{"compound": "cubic Mn5AuS8", "space_group": "F-43m", "method": "r2SCAN", "remark": "metallic, and in good metals electrons carry most of the heat", "Pugh ratio (K/G)": 6.31, "P-wave velocity V_P [km/s]": 4.49, "transverse sound velocity [km/s]": 1.62, "average sound velocity [km/s]": 1.84, "Θ_D [K]": 207, "κ_min [W/(m·K)]": 0.61}